First-principles data

r2SCAN run on GaMn₇N₂ in P4/mmm, tetragonal finished: formation energy = -0.36 eV per atom
HSE06 run on spinel Ga₂ZnO₄ in Fd3̄m, cubic finished: formation energy = -1.89 eV per atom
r2SCAN run on SrBS₃ in P1̄, triclinic, NM calculation finished: formation energy = -1.23 eV per atom
mBEEF run on Pt₄BP in P4/mmm, tetragonal finished: formation energy = -0.29 eV per atom
r2SCAN run on Zn₆Mg₂Sr in Immm, orthorhombic finished: formation energy = -0.11 eV per atom
r2SCAN run on ZnAuLa₂Si₂ in P6̄m2, hexagonal finished: formation energy = -0.82 eV per atom
r2SCAN run on Cd₃Mg₇Se₂S₈ in P3m1, trigonal finished: formation energy = -1.38 eV per atom
r2SCAN run on YCe₂Na₃S₆ in C2/m, monoclinic finished: formation energy = -2.11 eV per atom
r²SCAN+rVV10 run on NbSiSe in P4/nmm, tetragonal finished: formation energy = -0.76 eV per atom
revTPSS run on Ga₂Sc₆N in Fm3̄m, cubic (remark: doubtful: it includes the strain energy of another functional's geometry) finished: formation energy = -0.80 eV per atom
r²SCAN+rVV10 run on Mn2TaS6 in C2/m finished: formation energy = -0.91 eV per atom
r²SCAN+rVV10 run on LaTl₂KS₃ in P2₁/m, monoclinic finished: formation energy = -1.42 eV per atom
r²SCAN+rVV10 run on AuSr₈N₄ in R3̄m, rhombohedral finished: formation energy = -0.74 eV per atom
r2SCAN run on Sc2Ru5P3 in Cmc21 finished: formation energy = -0.88 eV per atom
r²SCAN+rVV10 run on BiAg₂CaSb in P4/nmm, tetragonal finished: formation energy = -0.36 eV per atom
r²SCAN+rVV10 run on La6GeSe2S3 in C2/m finished: formation energy = -2.18 eV per atom
HSE06 run on Mg6TiO8 in Fm-3m finished: formation energy = -2.87 eV per atom
MS1 run on Y6Ru4ZnCd in P4/mmm, 1 + 1 superlattice (remark: doubtful: it includes the strain energy of another functional's geometry) finished: formation energy = -0.36 eV per atom
PBEsol run on Ir₆MoTa₅ in Pm, monoclinic finished: formation energy = -0.55 eV per atom
r²SCAN+rVV10 run on RbAsS₃ in P2₁, monoclinic finished: formation energy = -0.65 eV per atom
SCAN run on Ti2SiGe3 in Cm (remark: doubtful: it includes the strain energy of another functional's geometry) finished: formation energy = -0.32 eV per atom
r²SCAN+rVV10 run on AlSi₈As in Pmn2₁, orthorhombic finished: formation energy = -0.08 eV per atom
r²SCAN+rVV10 run on Al₂CdTe₂Se₂ in P1, triclinic finished: formation energy = -0.74 eV per atom
MACE-MPA-0 (machine-learned potential) run on Bi₂MgBa in P4/nmm, tetragonal finished: formation energy = -0.65 eV per atom
r2SCAN run on Zn₅Ag in Amm2, orthorhombic finished: formation energy = -0.02 eV per atom
r2SCAN run on Sn₂Si in Imma, orthorhombic finished: formation energy = 0.13 eV per atom
vdW-DF3-opt2 run on higher manganese silicide Mn₁₅Si₂₆ finished: formation energy = -0.43 eV per atom
r2SCAN run on SnAlPd₅ in P4/mmm, tetragonal finished: formation energy = -0.56 eV per atom
HSE06 run on InRuZr₆Si in P6̄, hexagonal finished: formation energy = -0.51 eV per atom
r2SCAN run on In₄Ni₂Y₅ in Pbam, orthorhombic finished: formation energy = -0.60 eV per atom
r²SCAN+D3(BJ) run on C₅H₇Br₂N₅ in Pnma, orthorhombic finished: formation energy = -0.26 eV per atom
r²SCAN+rVV10 run on Zn₂TeO₃Cl₂ in Pccn, orthorhombic finished: formation energy = -1.41 eV per atom